DFT results

r2SCAN gives a random solid solution of In₀.₂₅Ga₀.₇₅TaO₄ in P2/c, monoclinic a mixing energy of 10.9 meV/atom, an interaction parameter of 0.349 eV per shared site, a density of 8.22 g/cm³ and a volume above Vegard's law of 0.1 %.
PBEsol predicts that Au1 In1 Ti2 in I4/mmm, tetragonal has a volume of 17 Å³/atom.